| crystal | space group | functional | unit cell volume (Z = 1) [Å³] |
|---|---|---|---|
| AgNi3Co4 | No. 10 | EAM (force field) | 95.63 |